DFT results

| crystal | space group | theory | volume of the conventional unit cell (16 atoms) [Å³] |
|---|---|---|---|
| LiTiPtGa | F-43m | DFT-LDA | 217.8 |